DFT results

Calculations on Bi₂NiNd₅ [Pbam] with DFT (r2SCAN) yield a cell volume of 487.8 Å³, a number of atoms in the cell of 16 and a volume per atom of 30.49 Å³.
Calculations on Al₂SrGe₂ [Fmmm] with SOGGA11 yield a cell volume (Z = 4) of 476.3 Å³.
With DFT (r2SCAN), we obtain for VSr₂O₄F [P1̄] a cell volume (16 atoms) of 245.6 Å³ and a volume per atom of 15.35 Å³.
Calculations on SnSiO₄ [Cmmm] with PET-MAD-S 1.6 (machine-learned potential) yield a cell volume (12 atoms) of 118.5 Å³.
With MS2, we obtain for HfNb2N3 [P-6m2] a cell volume of 129.8 Å³ and a number of atoms in the cell of 12.
Calculations on ZnHgS₂ [P3m1] with Stillinger-Weber (force field) yield a cell volume of 89.26 Å³, a number of atoms in the cell of 4 and a volume per atom of 22.31 Å³.
With DFT (LDA), we obtain for Au₇Zr [Fm3̄m] a cell volume (32 atoms) of 555.0 Å³.
Calculations on PdHfSi [Pnma] with DFT (LDA) yield a cell volume of 185.1 Å³ and a number of atoms in the cell of 12.
Calculations on Sn3Ge3Se2Te4 [Cm] with DFT (r2SCAN) yield a cell volume of 698.8 Å³, a number of formula units Z of 2 and a volume per atom of 29.11 Å³.
Calculations on Al₂Ba₂Se₅ [P2₁/c] with DFT (r2SCAN) yield a cell volume of 1076 Å³ and a number of formula units Z of 4.
With PET-MAD-S 1.6 (machine-learned potential), we obtain for NbTaLi₂O₆ [R3] a cell volume (hexagonal axes, 30 atoms) of 314.9 Å³.
Calculations on Zn₃Ba₂As₂O₂ [I4/mmm] with DFT (r2SCAN) yield a cell volume of 346.0 Å³ and a number of formula units Z of 2.